| compound | theory | result |
|---|---|---|
| Hg0.1875Mg0.8125S/In0.4375Al0.5625P heterojunction, pseudomorphic on Ge(110) | HSE06 + spin-orbit coupling | valence band lineup (Hg0.1875Mg0.8125S measured from In0.4375Al0.5625P) -1.19 eV; computed band gap of Hg0.1875Mg0.8125S 3.20 eV; computed band gap of In0.4375Al0.5625P 2.20 eV |
| PbZrO3/BaZrO3 heterojunction, pseudomorphic on BaZrO3(001) | a dielectric-dependent hybrid + spin-orbit coupling | valence band lineup (PbZrO3 measured from BaZrO3) 0.922 eV; computed band gap of PbZrO3 2.961 eV; computed band gap of BaZrO3 5.163 eV |